Computed values

We ran r2SCAN on Sc3NiAu2Zn3 in P-62m and found that its elastic constant (C11) is 149 GPa, its elastic constant (C12) is 84.6 GPa, its elastic constant (C13) is 102 GPa, its elastic constant (C33) is 117 GPa and its elastic constant (C44) is 50.9 GPa.
When SmSI-type hafnium chloronitride is calculated with r²SCAN+rVV10 shifted to the HSE06 gap, the refractive index at 589 nm (across c) is 2.34 and the refractive index at 589 nm (along c) is 2.24.
We ran PBEsol on Ga4Ru5Mn in P4/mmm and found that its volume is 13.2 Å³ per atom.
We ran r2SCAN on Ru-99 Moessbauer spectrometry of Rh3RuZr4 in P4/mmm and found that its isomer shift against Ru metal (Ru) is -0.04 mm/s, its quadrupole coupling (Ru) is 0.08 mm/s, its field gradient Vzz (Ru) is 1.06 ×10²¹ V/m² and its field gradient's asymmetry (Ru) is 0.00.
When TlCoCl3 (thallium cobalt trichloride) in P63/mmc is calculated with r²SCAN+U, the electron mass (in the ab plane) is 28 m_e.
We ran r2SCAN on HfCdMgLi2O5 in C2 and found that its volume is 10.6 Å³ per atom.
When CrMgBO4 in Pnma (at 600 kelvin) is calculated with r²SCAN+U, the median speed (heat carriers along the best direction) is 4.1 km/s and the median lifetime (heat carriers along the best direction) is 3.8 ps.
When SnSiC in I-4m2 is calculated with PET-OMat-S (machine-learned potential), the shear modulus (Hill average) is 34.56 GPa, the Young's modulus (Hill average) is 92.67 GPa, the elastic constant C11 is 141.4 GPa, the elastic constant C12 is 52.27 GPa, the elastic constant C13 is 87.17 GPa and the elastic constant C33 is 151.3 GPa.
When Ti8O13 in R-3 is calculated with r²SCAN+U, the energy above hull is 36 meV/atom and the density is 3.88 g/cm³.
We ran self-consistent phonons (a learned potential corrected by r²SCAN+rVV10, on DFT's structure as the potential relaxed it when warm) on Cd3Mg5Ag2I18 in P321 and found that its vibrational free energy at 300 K by SCPH in a potential corrected to r2SCAN is -69.6 meV per atom and its anharmonicity σ at 300 K by SCPH in a potential corrected to r2SCAN+rVV10 is 0.36.
We ran PBEsol+U on PtFe2Ba3O9 in P63mc and found that its highest polar longitudinal frequency is 693 cm-1.
We ran HSE06 on ScVO8Se2 in P21/c and found that its calculated least direct gap is 3.96 eV and its calculated band gap with spin-orbit coupling is 3.96 eV.
When holes in Na6Ge2S7 in C2/c is calculated with r²SCAN with spin–orbit coupling (remark: The holes are so heavy that they may hop rather than move in bands, which the calculation assumes), the Seebeck coefficient at 300 K (doping 1e+18 per cm³) is 701 μV/K, the Seebeck coefficient at 300 K (doping 1e+19 per cm³) is 503 μV/K, the Seebeck coefficient at 300 K (doping 1e+20 per cm³) is 305 μV/K and the Seebeck coefficient at 300 K (doping 1e+21 per cm³) is 119 μV/K.
We ran r²SCAN+rVV10 with HSE06 band edges on a Pm-3m CoGa(111) contact to P63/mmc MnTe(0001) (remark: this method failed a lab check: a barrier's change between two metals on one substrate) and found that its electron barrier is 1.18 eV and its hole barrier is -0.110 eV.
When Zn4InGaO7 in P63/mmc is calculated with r2SCAN, the volume at 300 K is 11.86 Å³/atom, the density at 300 K is 6.01 g/cm³, the static bulk modulus is 164 GPa and the bulk modulus at 0 K is 160 GPa.
We ran r²SCAN+rVV10 with HSE06 band edges on V on Cd's site in HgCd2SeS2 in Cmc21 (in the growth that favours it most) (remark: further charges may be stable) and found that its formation energy with Fermi level in mid gap is 0.57 eV.
We ran r2SCAN on AgZnIn2 in R-3m (+2.4% biaxial strain in the (0001) plane, other dimensions held) and found that its density of states within about 0.2 eV of the Fermi level is 0.327 states/eV per atom, its energy relative to the unstrained cell is 8.084 meV/atom and its mean in-plane stress, positive in tension is 2.400 GPa.
We ran HSE06 on ilmenite nickel titanium trioxide in R-3 (remark: not the ground state) and found that its lattice constant a is 5.023 Å, its lattice constant c is 13.79 Å, its density is 5.113 g/cm³, its mean distance to the nearest neighbour is 1.896 Å and its mean distance from Ti to its 6 nearest neighbours is 1.973 Å. Experimentally, it has a = 5.032, c = 13.792 Å (ilmenite) and a density of 5.08 g/cm³.
We ran r2SCAN on Mn3N in Amm2 and found that its volume is 12.0 Å³ per atom.
We ran r²SCAN with spin–orbit coupling on VTiNiS4 in Imma and found that its orbital moments (spins along b, Ni) is 0.066 μB, its orbital moments (spins along b, Ti) is -0.005 μB, its orbital moments (spins along b, V) is -0.027 μB, its orbital moments (spins along a, Ni) is 0.075 μB, its orbital moments (spins along a, Ti) is -0.006 μB and its orbital moments (spins along a, V) is -0.024 μB.
When CuY2Te in Cmcm is calculated with r²SCAN+rVV10 (remark: metallic, and in good metals electrons carry most of the heat), the bulk over shear modulus is 2.01, the longitudinal sound speed is 4.33 km/s, the transverse sound speed is 2.37 km/s, the mean sound speed is 2.64 km/s, the Debye temperature is 268 K and the minimum lattice thermal conductivity is 0.59 W/(m K).
When Hf3Lu4O12 in P-1 is calculated with r2SCAN, the bulk modulus is 185 GPa.
We ran HSE06 on FeCo4Ni4 in I4/mmm and found that its net magnetic moment is 1.58 μB per atom.
We ran r²SCAN+U on Pu2MgK3O9 in Cm and found that its energy above hull is 77 meV/atom and its density is 6.04 g/cm³.
We ran r2SCAN on W2CuYbO8 in P2/c (at 600 kelvin) and found that its lattice thermal conductivity (a) is 1.7 W/(m K), its lattice thermal conductivity (b) is 0.76 W/(m K) and its lattice thermal conductivity (c) is 1.3 W/(m K).
We ran r²SCAN+rVV10 on C24H18Cl4N2O8 in P-1 and found that its elastic constant (C45) is 4.6 GPa, its elastic constant (C46) is 3.5 GPa and its elastic constant (C56) is -1.8 GPa.
We ran HSE06 with spin–orbit coupling on mobile electrons in ordered RuAs1.5P0.5 in Pm and found that its Seebeck coefficient at 600 K (doping 1e+18 per cm³) is -595 μV/K, its Seebeck coefficient at 600 K (doping 1e+19 per cm³) is -398 μV/K, its Seebeck coefficient at 600 K (doping 1e+20 per cm³) is -210 μV/K and its Seebeck coefficient at 600 K (doping 1e+21 per cm³) is -73 μV/K.
We ran r2SCAN on PtIrSr2N in P4/mmm and found that its states at Fermi level with spin-orbit coupling is 0.20 per eV per atom.
We ran r²SCAN+rVV10 on CuEuCeTeSe2 in Cmcm and found that its other spins edge below the valence band top is 0.96 eV and its other spins edge above the conduction band bottom is 0.27 eV.
We ran r2SCAN on Nd2Rh2In in P4/mbm and found that its volume is 22.6 Å³ per atom.
When Pd4NbMg3 in P4/mmm is calculated with r2SCAN, the field gradient Vzz (Nb) is -0.33 ×10²¹ V/m², the field gradient's asymmetry (Nb) is 0.00, the quadrupole coupling size (Nb) is 2.54 MHz and the highest NQR line (Nb) is 0.423 MHz.
When Pt2W2S6TeSe in Cm is calculated with PBEsol, the density is 8.207 g/cm³, the mean distance to the nearest neighbour is 2.408 Å, the lattice constant a is 11.12 Å, the lattice constant b is 6.940 Å, the lattice constant c is 8.148 Å and the β of the conventional cell is 131.9 °.